TiMo<sub>3</sub>Sn<sub>2</sub> in P4/mbm, No. 127 was studied in DFT (r2SCAN), where its magnetic moment equals 0.00 μB/formula unit.
Within r2SCAN+U, CoTi<sub>7</sub>V<sub>16</sub>O<sub>32</sub> in I-42m, No. 121 (remark: the magnetic order is undecided) is found to have a magnetic moment of 2.98 μB/formula unit.
Sc<sub>5</sub>Ga<sub>3</sub> in P6<sub>3</sub>/mcm, No. 193 was studied in PBE0, where its magnetic moment equals 0.00 μB/formula unit.
Within r2SCAN+rVV10, CdSn2Sb2 in I41/amd is found to have a magnetic moment of 0.00 μB/formula unit.
Within DFT (r2SCAN), La<sub>15</sub>Y<sub>4</sub>Mg in P4/mmm, No. 123 is found to have a magnetic moment of 0.00 μB/formula unit.
Within DFT (PBE), Mn<sub>2</sub>Fe<sub>3</sub> in C2/m, No. 12 (remark: another spin order may be lower) is found to have a magnetic moment of 8.29 μB/formula unit.
Ba2Np3Se8 in C2/m was studied in r2SCAN+rVV10, where its magnetic moment equals 0.00 μB/formula unit.
double perovskite Sr<sub>2</sub>YIrO<sub>6</sub> in P2<sub>1</sub>/c, No. 14 was studied in DFT (r2SCAN), where its magnetic moment equals 2.0 μB/formula unit.
Sr<sub>5</sub>MgP<sub>2</sub>F in I4/mcm, No. 140 was studied in DFT (r2SCAN), where its magnetic moment equals 0.00 μB/formula unit.
RbZr<sub>10</sub>O<sub>4</sub>N<sub>8</sub> in P2/m, No. 10 was studied in DFT (r2SCAN), where its magnetic moment equals 0.00 μB/formula unit.
Within DFT (r2SCAN), Tb2Au2In in P4/mbm (remark: 4f moments left out) is found to have a magnetic moment of 0.00 μB/formula unit.
Within DFT (r2SCAN), Hf<sub>2</sub>AuC in P6<sub>3</sub>/mmc, No. 194 is found to have a magnetic moment of 0.00 μB/formula unit.